| compound | space group | system | method | remark | result |
|---|---|---|---|---|---|
| monoclinic Mn₅CrO₈ | C2/m | - | r²SCAN+U | - | B/G 3.04; P-wave velocity V_P 6.90 km s⁻¹; shear-wave speed c_s 3.30 km s⁻¹; mean sound speed 3.71 km s⁻¹; Debye temperature θ_D 495 K; κ_ph,min 1.5 W m-1 K-1 |
| rhombohedral AgSn₂Bi | R-3m | - | r²SCAN+rVV10 | - | mean atomic volume 25.9 Å³/atom |
| orthorhombic Mg₂Al₄Si₅O₁₈ | Cccm | - | r²SCAN | - | Froehlich coupling parameter of the electron polaron 2.00; conduction-band polaron binding energy 184 meV; conduction-band polaron mass 0.75 mₑ; Frohlich coupling strength for holes 6.30; ⟨ħω_LO⟩ 89 meV |
| trigonal SrCa₂O₃ | P-3m1 | at 3 GPa | r²SCAN | - | lowest ω_opt(Γ) (< 0 if imaginary) 126.1 cm^-1; average high-frequency dielectric constant 3.551; n_avg (long-wavelength limit, mean over directions) 1.885; birefringence n_∥ − n_⊥ relative to the optic axis 0.001 |
| monoclinic Zr₂TiNi₂Pd₂As₄ | Pm | - | r²SCAN | - | density of electronic states at ε_F 0.17 per eV per atom |
| monoclinic AgSnP₂Se₆ | C2 | - | r²SCAN+rVV10 | - | stiffness coefficient c11 67.8 GPa; stiffness coefficient c12 29.7 GPa; stiffness coefficient c13 8.5 GPa; stiffness coefficient c22 68.3 GPa; stiffness coefficient c23 9.7 GPa; stiffness coefficient c33 34.7 GPa |
| C6H2PO2F5 | P21 | - | r²SCAN+rVV10 | - | phosphorus electric field gradient (V_zz) -3.84 ×10²¹ V/m²; EFG asymmetry parameter η at the P site 0.94 |
| rhombohedral K₄CoIr₃S₈ | R-3m | - | r²SCAN | - | average K Bader charge 0.79 e; average Co Bader charge 0.82 e; average Ir Bader charge 0.56 e; average S Bader charge -0.71 e |
| orthorhombic Zr₂Nb₂CN₃ | Cmmm | - | r²SCAN | - | lattice constant a 6.423 Å; lattice constant b 9.074 Å; c 3.198 Å; ρ_calc 7.525 g/cm³; mean NN distance 2.210 Å |
| monoclinic LaMg₃Ni₂ | C2/m | - | r²SCAN | - | NN Ni–Ni separation 2.38 Å; minimum magnesium–nickel bond distance d_min 2.65 Å; minimum lanthanum–nickel bond distance d_min 2.88 Å |
| tetragonal SmCoGe | P4/nmm | - | r²SCAN | - | formation enthalpy -0.64 eV/atom |
| trigonal Na₂Li₄UO₆ | P-3m1 | - | MN12-SX | - | calculated E_g^dir 3.828 eV |
| La2IrPt3Sn4 | P-4m2 | - | r²SCAN | - | 400–700 nm absorption cross section per volume of a sphere in water in the small-particle limit 20 μm²/μm³; 700–1350 nm absorption cross section per volume of a sphere in water in the small-particle limit 7.1 μm²/μm³ |
| tetragonal Rh₂PdSn | P4/mmm | - | r²SCAN | - | density of electronic states at ε_F 0.87 per eV per atom |
| trigonal Y₃RuIr₂ | P-3m1 | - | r²SCAN | - | interband imaginary permittivity ε″ at 0.5 eV 42; interband imaginary permittivity ε″ at 0.75 eV 56; interband imaginary permittivity ε″ at 1 eV 40; interband imaginary permittivity ε″ at 1.25 eV 23; interband imaginary permittivity ε″ at 1.5 eV 15; interband imaginary permittivity ε″ at 2 eV 8.5 |
| rhombohedral ScSb₃Te₆ | R-3m | - | r²SCAN+SOC | The undoped crystal's own electrons and holes change the coefficient by 10 μV/K or more up to 10¹⁸ per cm³ at 600 K and up to 10¹⁹ at 900 K, and the second set's often at heavier doping and lower temperature too. Those values, of which some even have their sign reversed, hang on the gap, and on giving electrons and holes the same relaxation time. r2SCAN usually makes a gap too narrow. HSE06 gives these bands a gap of 0.87 eV | relaxation-time-normalized electrical conductivity of the undoped crystal parallel to the a axis at 300 K 2e-05 ×10¹⁸ per Ω m s; relaxation-time-normalized electrical conductivity of the undoped crystal parallel to the a axis at 600 K 0.029 ×10¹⁸ per Ω m s; relaxation-time-normalized electrical conductivity of the undoped crystal parallel to the a axis at 900 K 0.39 ×10¹⁸ per Ω m s; σ_c/τ (undoped, 300 K) 6.1e-06 ×10¹⁸ per Ω m s; σ_c/τ (undoped, 600 K) 0.0072 ×10¹⁸ per Ω m s; σ_c/τ (undoped, 900 K) 0.090 ×10¹⁸ per Ω m s |